Computed values

crystal	symmetry	method	result
Ag3Al2Cu3Ni2	Pm	r²SCAN	volume of the conventional unit cell (10 atoms) 137.6 Å³; volume per atom 13.76 Å³
BiInN2	Pnma	r2SCAN+rVV10	unit cell volume 271.8 Å³; number of formula units Z 4; volume per atom 16.99 Å³
HgLi2Se4Sn	I-42m	r2SCAN+rVV10	volume of the unit cell 411.7 Å³; number of atoms in the cell 16
Cu2Mn3O24P6Sn	P1	r2SCAN+U	unit cell volume 432.4 Å³; number of formula units Z 1
CdNaSb	P63mc	r2SCAN+rVV10	conventional cell volume (6 atoms) 153.7 Å³; volume per atom 25.62 Å³
Au3CuZn	C2/c	r²SCAN	unit-cell volume (20 atoms) 311.4 Å³
BeSn2Ta6	P-62m	r²SCAN	unit cell volume 161.4 Å³; number of atoms in the cell 9
AsTb4Te3	I4/mmm	r2SCAN+rVV10	cell volume V (16 atoms) 448.5 Å³